Computed values

S₃SnTaTe in #156
functional: PBE+D3(BJ)
conventional cell volume: 132.1 Å³
number of atoms in the cell: 6

FePdNi in I4mm
functional: mBEEF
volume of the conventional unit cell: 74.73 Å³
number of formula units Z: 2